Simulation summary

We ran DFT (r2SCAN) on tantalum dihydride (TaH₂) (Fm3̄m) and found that its formation energy per atom is -0.1 eV atom⁻¹.
When InAl2NAs2 (I-4m2) (-1% biaxial strain in the (001) plane) is calculated with DFT (PBEsol), the mean atomic volume is 19 Å3/atom.